CaSc<sub>2</sub>ZrO<sub>6</sub> (space group P2<sub>1</sub>/c, No. 14) | PET-OMat-S (machine-learned potential) | unit cell volume (20 atoms): 260.5 Å³
Ba2Bi (space group I4/mmm) | r2SCAN | unit cell volume: 546.5 Å³ | number of formula units Z: 4